With derived from G₀W₀@HSE06, we obtain for Rb₂AgVSe₄ (space group No. 70) a one-shot GW bandgap correction ΔE_g on top of HSE06 of 0.47 eV.